DFT results

When holes in SiAs₂Te₄ [R3̄m, No. 166] is calculated with HSE06+SOC, the absolute Seebeck coefficient S(T = 300 K) at doping level N = 1e+20 cm⁻³ is 113 μV/K and the absolute Seebeck coefficient S(T = 300 K) at doping level N = 1e+21 cm⁻³ is 37 μV/K.

When holes in Ba₃SeS₂ [P3̄m1, No. 164] is calculated with r2SCAN+SOC, the absolute Seebeck coefficient S(T = 300 K) at doping level N = 1e+18 cm⁻³ is 552 μV/K, the absolute Seebeck coefficient S(T = 300 K) at doping level N = 1e+19 cm⁻³ is 359 μV/K, the absolute Seebeck coefficient S(T = 300 K) at doping level N = 1e+20 cm⁻³ is 192 μV/K and the absolute Seebeck coefficient S(T = 300 K) at doping level N = 1e+21 cm⁻³ is 97 μV/K.

We ran HSE06+SOC on holes in AgGaTe₂ [I4̄2d, No. 122] and found that its absolute Seebeck coefficient S(T = 300 K) at doping level N = 1e+18 cm⁻³ is 370 μV/K, its absolute Seebeck coefficient S(T = 300 K) at doping level N = 1e+19 cm⁻³ is 199 μV/K, its absolute Seebeck coefficient S(T = 300 K) at doping level N = 1e+20 cm⁻³ is 92 μV/K and its absolute Seebeck coefficient S(T = 300 K) at doping level N = 1e+21 cm⁻³ is 29 μV/K.

We ran HSE06+SOC on electrons in Li₅AlS₄ [P2₁/m, No. 11] and found that its absolute Seebeck coefficient S(T = 300 K) at doping level N = 1e+18 cm⁻³ is -433 μV/K, its absolute Seebeck coefficient S(T = 300 K) at doping level N = 1e+19 cm⁻³ is -244 μV/K, its absolute Seebeck coefficient S(T = 300 K) at doping level N = 1e+20 cm⁻³ is -114 μV/K and its absolute Seebeck coefficient S(T = 300 K) at doping level N = 1e+21 cm⁻³ is -36 μV/K.

When holes in ordered Na₀.₅Li₀.₅YF₄ [Cmcm, No. 63] is calculated with r2SCAN+SOC (remark: The holes are so heavy that they may hop rather than move in bands, which the calculation assumes), the absolute Seebeck coefficient S(T = 300 K) at doping level N = 1e+18 cm⁻³ is 741 μV/K, the absolute Seebeck coefficient S(T = 300 K) at doping level N = 1e+19 cm⁻³ is 543 μV/K, the absolute Seebeck coefficient S(T = 300 K) at doping level N = 1e+20 cm⁻³ is 348 μV/K and the absolute Seebeck coefficient S(T = 300 K) at doping level N = 1e+21 cm⁻³ is 170 μV/K.

When electrons in TaVO₅ [P2₁/c, No. 14] is calculated with r2SCAN+SOC, the absolute Seebeck coefficient S(T = 300 K) at doping level N = 1e+18 cm⁻³ is -468 μV/K, the absolute Seebeck coefficient S(T = 300 K) at doping level N = 1e+19 cm⁻³ is -274 μV/K, the absolute Seebeck coefficient S(T = 300 K) at doping level N = 1e+20 cm⁻³ is -117 μV/K and the absolute Seebeck coefficient S(T = 300 K) at doping level N = 1e+21 cm⁻³ is -6 μV/K.

We ran HSE06+SOC on holes in half-Heusler ScRhTe and found that its absolute Seebeck coefficient S(T = 300 K) at doping level N = 1e+18 cm⁻³ is 393 μV/K, its absolute Seebeck coefficient S(T = 300 K) at doping level N = 1e+19 cm⁻³ is 206 μV/K, its absolute Seebeck coefficient S(T = 300 K) at doping level N = 1e+20 cm⁻³ is 74 μV/K and its absolute Seebeck coefficient S(T = 300 K) at doping level N = 1e+21 cm⁻³ is 29 μV/K.

We ran r2SCAN+SOC on electrons in ordered CdSnSb₀.₅As₁.₅ [C2, No. 5] (remark: The undoped crystal's own electrons and holes change the coefficient by 10 μV/K or more up to 10¹⁸ per cm³ at 300 K, up to 10¹⁸ at 600 K and up to 10¹⁹ at 900 K, and the second set's often at heavier doping and lower temperature too. Those values hang on the gap, and on giving electrons and holes the same relaxation time. r2SCAN usually makes a gap too narrow. HSE06 gives these bands a gap of 0.11 eV) and found that its absolute Seebeck coefficient S(T = 300 K) at doping level N = 1e+18 cm⁻³ is -88 μV/K and its absolute Seebeck coefficient S(T = 300 K) at doping level N = 1e+19 cm⁻³ is -38 μV/K.

We ran HSE06+SOC on electrons in BiSbTe [Pnma, No. 62] and found that its absolute Seebeck coefficient S(T = 300 K) at doping level N = 1e+18 cm⁻³ is -19 μV/K, its absolute Seebeck coefficient S(T = 300 K) at doping level N = 1e+19 cm⁻³ is -32 μV/K, its absolute Seebeck coefficient S(T = 300 K) at doping level N = 1e+20 cm⁻³ is -85 μV/K and its absolute Seebeck coefficient S(T = 300 K) at doping level N = 1e+21 cm⁻³ is -31 μV/K.

We ran HSE06+SOC on electrons in B27 TiSi and found that its absolute Seebeck coefficient S(T = 300 K) at doping level N = 1e+18 cm⁻³ is -12 μV/K, its absolute Seebeck coefficient S(T = 300 K) at doping level N = 1e+19 cm⁻³ is -12 μV/K, its absolute Seebeck coefficient S(T = 300 K) at doping level N = 1e+20 cm⁻³ is -13 μV/K and its absolute Seebeck coefficient S(T = 300 K) at doping level N = 1e+21 cm⁻³ is -21 μV/K.

We ran r2SCAN+SOC on holes in LuScO₃ [Pnma, No. 62] and found that its absolute Seebeck coefficient S(T = 300 K) at doping level N = 1e+18 cm⁻³ is 744 μV/K, its absolute Seebeck coefficient S(T = 300 K) at doping level N = 1e+19 cm⁻³ is 546 μV/K, its absolute Seebeck coefficient S(T = 300 K) at doping level N = 1e+20 cm⁻³ is 350 μV/K and its absolute Seebeck coefficient S(T = 300 K) at doping level N = 1e+21 cm⁻³ is 163 μV/K.

We ran HSE06+SOC on electrons in Ba5Sn3 [I4/mcm] and found that its absolute Seebeck coefficient S(T = 300 K) at doping level N = 1e+18 cm⁻³ is 46 μV/K, its absolute Seebeck coefficient S(T = 300 K) at doping level N = 1e+19 cm⁻³ is 42 μV/K, its absolute Seebeck coefficient S(T = 300 K) at doping level N = 1e+20 cm⁻³ is -18 μV/K and its absolute Seebeck coefficient S(T = 300 K) at doping level N = 1e+21 cm⁻³ is -33 μV/K.

When holes in AlAsO3 [R-3] is calculated with HSE06+SOC, the absolute Seebeck coefficient S(T = 300 K) at doping level N = 1e+18 cm⁻³ is 493 μV/K, the absolute Seebeck coefficient S(T = 300 K) at doping level N = 1e+19 cm⁻³ is 298 μV/K, the absolute Seebeck coefficient S(T = 300 K) at doping level N = 1e+20 cm⁻³ is 126 μV/K and the absolute Seebeck coefficient S(T = 300 K) at doping level N = 1e+21 cm⁻³ is 36 μV/K.

We ran HSE06+SOC on electrons in nalipoite (NaLi₂PO₄) and found that its absolute Seebeck coefficient S(T = 300 K) at doping level N = 1e+18 cm⁻³ is -420 μV/K, its absolute Seebeck coefficient S(T = 300 K) at doping level N = 1e+19 cm⁻³ is -228 μV/K and its absolute Seebeck coefficient S(T = 300 K) at doping level N = 1e+20 cm⁻³ is -77 μV/K.

We ran r2SCAN+SOC on holes in Sr₂AuAs [Fm3̄m, No. 225] (remark: The undoped crystal's own electrons and holes change the coefficient by 10 μV/K or more up to 10¹⁸ per cm³ at 600 K and up to 10¹⁹ at 900 K, and the second set's often at heavier doping and lower temperature too. Those values hang on the gap, and on giving electrons and holes the same relaxation time. r2SCAN usually makes a gap too narrow. HSE06 gives these bands a gap of 0.72 eV) and found that its absolute Seebeck coefficient S(T = 300 K) at doping level N = 1e+18 cm⁻³ is 465 μV/K, its absolute Seebeck coefficient S(T = 300 K) at doping level N = 1e+19 cm⁻³ is 271 μV/K, its absolute Seebeck coefficient S(T = 300 K) at doping level N = 1e+20 cm⁻³ is 111 μV/K and its absolute Seebeck coefficient S(T = 300 K) at doping level N = 1e+21 cm⁻³ is 59 μV/K.

We ran HSE06+SOC on electrons in K₂PbBe₂F₈ [R3̄m, No. 166] and found that its absolute Seebeck coefficient S(T = 300 K) at doping level N = 1e+18 cm⁻³ is -713 μV/K, its absolute Seebeck coefficient S(T = 300 K) at doping level N = 1e+19 cm⁻³ is -515 μV/K, its absolute Seebeck coefficient S(T = 300 K) at doping level N = 1e+20 cm⁻³ is -318 μV/K and its absolute Seebeck coefficient S(T = 300 K) at doping level N = 1e+21 cm⁻³ is -133 μV/K.

When holes in Mg₄P₆N₁₂Se [I4̄3m, No. 217] is calculated with HSE06+SOC, the absolute Seebeck coefficient S(T = 300 K) at doping level N = 1e+18 cm⁻³ is 668 μV/K, the absolute Seebeck coefficient S(T = 300 K) at doping level N = 1e+19 cm⁻³ is 471 μV/K, the absolute Seebeck coefficient S(T = 300 K) at doping level N = 1e+20 cm⁻³ is 280 μV/K and the absolute Seebeck coefficient S(T = 300 K) at doping level N = 1e+21 cm⁻³ is 126 μV/K.

When holes in AuAlS₂ [P6₃/mmc, No. 194] is calculated with HSE06+SOC, the absolute Seebeck coefficient S(T = 300 K) at doping level N = 1e+18 cm⁻³ is 616 μV/K, the absolute Seebeck coefficient S(T = 300 K) at doping level N = 1e+19 cm⁻³ is 418 μV/K, the absolute Seebeck coefficient S(T = 300 K) at doping level N = 1e+20 cm⁻³ is 225 μV/K and the absolute Seebeck coefficient S(T = 300 K) at doping level N = 1e+21 cm⁻³ is 82 μV/K.

We ran HSE06+SOC on electrons in LaY₇O₁₂ [C2/c, No. 15] and found that its absolute Seebeck coefficient S(T = 300 K) at doping level N = 1e+18 cm⁻³ is -420 μV/K, its absolute Seebeck coefficient S(T = 300 K) at doping level N = 1e+19 cm⁻³ is -227 μV/K, its absolute Seebeck coefficient S(T = 300 K) at doping level N = 1e+20 cm⁻³ is -78 μV/K and its absolute Seebeck coefficient S(T = 300 K) at doping level N = 1e+21 cm⁻³ is -15 μV/K.

When electrons in CaBi6V4O20 [P-1] is calculated with HSE06+SOC (remark: The electrons are so heavy that they may hop rather than move in bands, which the calculation assumes), the absolute Seebeck coefficient S(T = 300 K) at doping level N = 1e+18 cm⁻³ is -693 μV/K, the absolute Seebeck coefficient S(T = 300 K) at doping level N = 1e+19 cm⁻³ is -495 μV/K, the absolute Seebeck coefficient S(T = 300 K) at doping level N = 1e+20 cm⁻³ is -296 μV/K and the absolute Seebeck coefficient S(T = 300 K) at doping level N = 1e+21 cm⁻³ is -92 μV/K.

We ran HSE06+SOC on electrons in ordered Cd₀.₅Zn₀.₅Se₀.₅S₀.₅ [R3m, No. 160] and found that its absolute Seebeck coefficient S(T = 300 K) at doping level N = 1e+18 cm⁻³ is -257 μV/K, its absolute Seebeck coefficient S(T = 300 K) at doping level N = 1e+19 cm⁻³ is -96 μV/K and its absolute Seebeck coefficient S(T = 300 K) at doping level N = 1e+20 cm⁻³ is -26 μV/K.

We ran r2SCAN+SOC on holes in Cd₂Os(CN)₆ [P3̄1m, No. 162] and found that its absolute Seebeck coefficient S(T = 300 K) at doping level N = 1e+18 cm⁻³ is 527 μV/K, its absolute Seebeck coefficient S(T = 300 K) at doping level N = 1e+19 cm⁻³ is 331 μV/K, its absolute Seebeck coefficient S(T = 300 K) at doping level N = 1e+20 cm⁻³ is 158 μV/K and its absolute Seebeck coefficient S(T = 300 K) at doping level N = 1e+21 cm⁻³ is 67 μV/K.

We ran HSE06+SOC on electrons in GeS [P2₁/m, No. 11] and found that its absolute Seebeck coefficient S(T = 300 K) at doping level N = 1e+18 cm⁻³ is -329 μV/K, its absolute Seebeck coefficient S(T = 300 K) at doping level N = 1e+19 cm⁻³ is -149 μV/K and its absolute Seebeck coefficient S(T = 300 K) at doping level N = 1e+20 cm⁻³ is -42 μV/K.

When holes in B-Ta₂O₅ [C2/c, No. 15] is calculated with r2SCAN+SOC, the absolute Seebeck coefficient S(T = 300 K) at doping level N = 1e+18 cm⁻³ is 689 μV/K, the absolute Seebeck coefficient S(T = 300 K) at doping level N = 1e+19 cm⁻³ is 491 μV/K, the absolute Seebeck coefficient S(T = 300 K) at doping level N = 1e+20 cm⁻³ is 296 μV/K and the absolute Seebeck coefficient S(T = 300 K) at doping level N = 1e+21 cm⁻³ is 121 μV/K.

We ran r2SCAN+SOC on holes in GaAl3O6 [P-1] and found that its absolute Seebeck coefficient S(T = 300 K) at doping level N = 1e+18 cm⁻³ is 673 μV/K, its absolute Seebeck coefficient S(T = 300 K) at doping level N = 1e+19 cm⁻³ is 475 μV/K, its absolute Seebeck coefficient S(T = 300 K) at doping level N = 1e+20 cm⁻³ is 279 μV/K and its absolute Seebeck coefficient S(T = 300 K) at doping level N = 1e+21 cm⁻³ is 108 μV/K.

We ran r2SCAN+SOC on electrons in NZP-type CaZr₄(PO₄)₆ (remark: The electrons are so heavy that they may hop rather than move in bands, which the calculation assumes) and found that its absolute Seebeck coefficient S(T = 300 K) at doping level N = 1e+18 cm⁻³ is -740 μV/K, its absolute Seebeck coefficient S(T = 300 K) at doping level N = 1e+19 cm⁻³ is -542 μV/K, its absolute Seebeck coefficient S(T = 300 K) at doping level N = 1e+20 cm⁻³ is -342 μV/K and its absolute Seebeck coefficient S(T = 300 K) at doping level N = 1e+21 cm⁻³ is -130 μV/K.

We ran HSE06+SOC on electrons in WO₃ [Pbcm, No. 57] and found that its absolute Seebeck coefficient S(T = 300 K) at doping level N = 1e+18 cm⁻³ is -511 μV/K, its absolute Seebeck coefficient S(T = 300 K) at doping level N = 1e+19 cm⁻³ is -316 μV/K, its absolute Seebeck coefficient S(T = 300 K) at doping level N = 1e+20 cm⁻³ is -141 μV/K and its absolute Seebeck coefficient S(T = 300 K) at doping level N = 1e+21 cm⁻³ is -21 μV/K.

When holes in Na₅H₇Se₄O₁₈ [P1̄, No. 2] is calculated with HSE06+SOC (remark: The holes are so heavy that they may hop rather than move in bands, which the calculation assumes), the absolute Seebeck coefficient S(T = 300 K) at doping level N = 1e+18 cm⁻³ is 780 μV/K, the absolute Seebeck coefficient S(T = 300 K) at doping level N = 1e+19 cm⁻³ is 581 μV/K, the absolute Seebeck coefficient S(T = 300 K) at doping level N = 1e+20 cm⁻³ is 383 μV/K and the absolute Seebeck coefficient S(T = 300 K) at doping level N = 1e+21 cm⁻³ is 181 μV/K.

We ran HSE06+SOC on electrons in ordered Rb₀.₅Li₀.₅Br [Cmcm, No. 63] and found that its absolute Seebeck coefficient S(T = 300 K) at doping level N = 1e+18 cm⁻³ is -367 μV/K, its absolute Seebeck coefficient S(T = 300 K) at doping level N = 1e+19 cm⁻³ is -180 μV/K and its absolute Seebeck coefficient S(T = 300 K) at doping level N = 1e+20 cm⁻³ is -53 μV/K.

We ran r2SCAN+SOC on electrons in olivine-type NaYGeO₄ and found that its absolute Seebeck coefficient S(T = 300 K) at doping level N = 1e+18 cm⁻³ is -392 μV/K, its absolute Seebeck coefficient S(T = 300 K) at doping level N = 1e+19 cm⁻³ is -203 μV/K and its absolute Seebeck coefficient S(T = 300 K) at doping level N = 1e+20 cm⁻³ is -63 μV/K.

When holes in orthorhombic LaS₂ is calculated with HSE06+SOC, the absolute Seebeck coefficient S(T = 300 K) at doping level N = 1e+18 cm⁻³ is 593 μV/K, the absolute Seebeck coefficient S(T = 300 K) at doping level N = 1e+19 cm⁻³ is 395 μV/K, the absolute Seebeck coefficient S(T = 300 K) at doping level N = 1e+20 cm⁻³ is 198 μV/K and the absolute Seebeck coefficient S(T = 300 K) at doping level N = 1e+21 cm⁻³ is 44 μV/K.

We ran HSE06+SOC on holes in C5H12CuIN2S [P-1] and found that its absolute Seebeck coefficient S(T = 300 K) at doping level N = 1e+18 cm⁻³ is 669 μV/K, its absolute Seebeck coefficient S(T = 300 K) at doping level N = 1e+19 cm⁻³ is 471 μV/K, its absolute Seebeck coefficient S(T = 300 K) at doping level N = 1e+20 cm⁻³ is 278 μV/K and its absolute Seebeck coefficient S(T = 300 K) at doping level N = 1e+21 cm⁻³ is 116 μV/K.